DFT results

Calculations on Hf₅Ge₃Si (Pnma) with r2SCAN yield a unit cell volume of 662.0 Å³ and a number of atoms in the cell of 36.

Calculations on In₂Ga₄As₅Sb (P3m1) with PBE yield a volume of the conventional unit cell of 327.3 Å³ and a number of atoms in the cell of 12.

Calculations on Sr₂CuZn (Amm2) with vdW-DF2 yield a unit cell volume of 253.6 Å³, a number of formula units Z of 2 and a volume per atom of 31.70 Å³.

Calculations on LaCuZnGa₂ (I-4m2) with r2SCAN+SOC yield a unit-cell volume (10 atoms) of 189.2 Å³.

Calculations on C₄H₁₀NO₅P (P-1) with r2SCAN+rVV10 yield a unit cell volume of 362.5 Å³ and a number of formula units Z of 2.

With Stillinger-Weber (force field), we obtain for Hg₃S₂Se (R3m) a unit cell volume (hexagonal axes) of 469.3 Å³, a number of atoms in the cell of 18 and a volume per atom of 26.07 Å³.

With HISS, we obtain for Pb2Fe2OS2F2 (I4/mmm) a cell volume (Z = 2) of 300.5 Å³.

With SCAN+rVV10, we obtain for In₂SeS (R3m) a unit cell volume (hexagonal axes) of 303.0 Å³ and a number of formula units Z of 3.

Calculations on Ge₄WSnO₈ (P2/m) with PBEsol yield a volume of the conventional unit cell of 190.1 Å³, a number of formula units Z of 1 and a volume per atom of 13.58 Å³.

With WC, we obtain for inverse perovskite Ca₃SnO a volume of the conventional unit cell (Z = 1) of 109.2 Å³ and a volume per atom of 21.84 Å³.

Calculations on wurtzite CdTe (P6₃mc) with PBE yield a volume of the conventional unit cell of 143.6 Å³ and a number of formula units Z of 2.

Calculations on ZrRuC (P-62m) with PBE yield a cell volume V of 114.1 Å³ and a number of atoms in the cell of 9.